First-principles data

* CaCo2P2 (space group I4/mmm): PBEsol+DMFT electronic heat capacity coefficient γ 20.735 mJ/(mol K²)
* orthorhombic Nb12MoAl3 (space group Pmmm): r2SCAN meta-GGA energy above hull 19 meV/atom, cohesive energy 6.05 eV/atom, states at Fermi level 0.95 per eV per atom, unenhanced Sommerfeld coefficient 35.8 mJ/(mol K²), density 7.68 g/cm³
* NaSr2UF8 (space group I4/mmm): harmonic phonons (r2SCAN+U, with PBEsol+U's Born charges) vibrational entropy at 298 K by r2SCAN+U 340 J/(mol K), harmonic heat capacity at 298 K by r2SCAN+U 271 J/(mol K), lowest phonon among the waves that double the cell (negative if imaginary) by r2SCAN+U 52 cm⁻¹, ratio of the lowest phonon gap's upper edge to its lower (1 if there is no gap) by r2SCAN+U 1, highest phonon at Γ without the LO shift by r2SCAN+U 414 cm⁻¹, most imaginary phonon (negative, or 0 if there is none) by r2SCAN+U 0 cm⁻¹
* cubic ZrOs (space group Pm-3m): r2SCAN meta-GGA vibrational entropy (50 K) 4.6 J/(mol K), vibrational entropy (100 K) 19.8 J/(mol K), vibrational entropy (200 K) 46.6 J/(mol K), vibrational entropy (298 K) 64.8 J/(mol K), vibrational entropy (600 K) 98.6 J/(mol K), vibrational entropy (1000 K) 123.8 J/(mol K)